Computed values

formula; space group; case; theory; remark; result; measured
C29H33BNO2P; P1; -; r2SCAN+rVV10 shifted to the HSE06 gap; -; "refractive index at long wavelengths 1.74; electronic permittivity 3.04; refractive index at 589 nm 1.78; birefringence at long wavelengths 0.124; birefringence at 589 nm 0.138; Abbe number 25"; -
Mn2SnF8; C2/m; -; r2SCAN+U and HSE06; -; static permittivity 10.3; -
C8H12O4; P-1; at 2 GPa; DFT (LDA); -; mean electron mass 3.98 electron masses; -
alpha-Zr; P63/mmc; (10-11) surface; r2SCAN+D4; -; surface energy 1.80 J/m²; Zr (α (hcp), P63/mmc): mean surface energy = 1.9 J/m²
Pd5Bi2Sb2; C2/m; -; DFT (r2SCAN); -; "quadrupole coupling size (Sb) 105 MHz; highest NQR line (Sb) 28.8 MHz"; -
ZrMnAu6; C2/m; -; DFT (r2SCAN); -; "mean Bader basin volume (Zr) 12.8 Å³; mean Bader basin volume (Mn) 11.5 Å³; mean Bader basin volume (Au) 19.5 Å³"; -
C22H15I2O6P; P1; -; HSE06+D3(BJ); -; calculated smallest direct gap 3.692 eV; -
Li2GaScO4; P2/m; -; vdW-DF3-opt1; -; volume 9.4 Å³ per atom; -
CrOF3; P41; -; r2SCAN+U; -; energy of formation -2.27 eV per atom; -
Ca2Pd3; Immm; -; r2SCAN with the coupling to phonons; -; Sommerfeld coefficient γ in r2SCAN, with any correction for spin-orbit coupling 4.04 mJ/(mol K²); -
tetragonal SrTiO3; I4/mcm; Ru_Ti, 1 out of 8; SevenNet-0 (machine-learned potential); -; substitution energy 6.85 eV; -
Y2Ti2O5S2; I4/mmm; -; DFT (r2SCAN); -; "energy above hull 0.0 meV/atom; cohesive energy 6.63 eV/atom; density 4.25 g/cm³"; -
BaPdO2; Cmcm; -; DFT (r2SCAN); elastically unstable; density 6.49 g/cm³; -
NbFeSb; F-43m; -; DFT (r2SCAN); -; "rms displacement along one axis at 298 K (Nb) 0.059 Å; rms displacement along one axis at 298 K (Fe) 0.059 Å; rms displacement along one axis at 298 K (Sb) 0.059 Å"; -
Li2GeIrO6; P2/c; -; DFT (r2SCAN); -; "shear modulus 63 GPa; Young's modulus 162 GPa"; -
Hf3BN; R3m; -; DFT (r2SCAN); doubtful: the average over energy may be far from the value at the Fermi level itself, and can even change the other way; density of states within about 0.2 eV of the Fermi level 0.562 states/eV per atom; -